[r2SCAN+rVV10] C8H4F3NO3 (Pnma, #62): energy above hull = 431 meV/atom, cohesive energy = 5.07 eV/atom, density = 1.85 g/cm³
[r2SCAN+rVV10] SnHgRb2Se4 (I-42m, #121): energy above hull = 0.0 meV/atom, cohesive energy = 2.97 eV/atom, density = 5.58 g/cm³, formation energy with spin-orbit coupling = -0.886 eV/atom
[r2SCAN+rVV10] Tl2SiSeS2 (P-1, #2): energy above hull = 0.0 meV/atom, cohesive energy = 3.72 eV/atom, density = 6.02 g/cm³, formation energy with spin-orbit coupling = -0.605 eV/atom
[r2SCAN] Fe2CaSr4O6S2 (P-4m2, #115): energy above hull = 61 meV/atom, cohesive energy = 5.23 eV/atom, density = 4.33 g/cm³
[r2SCAN] TiPuKO6 (P-31c, #163): energy above hull = 105 meV/atom, cohesive energy = 5.49 eV/atom, density = 4.92 g/cm³, formation energy with spin-orbit coupling = -2.691 eV/atom
[r2SCAN+rVV10] CdTlRbBr4 (P2_1/m, #11): energy above hull = 49 meV/atom, cohesive energy = 2.76 eV/atom, density = 4.85 g/cm³, formation energy with spin-orbit coupling = -1.240 eV/atom
[r2SCAN+rVV10] C12H9BrClN3O4 (P-1, #2): energy above hull = 363 meV/atom, cohesive energy = 4.94 eV/atom, density = 1.88 g/cm³
[r2SCAN+rVV10] C10H2F4 (P21/c): energy above hull = 579 meV/atom, cohesive energy = 5.49 eV/atom, density = 1.76 g/cm³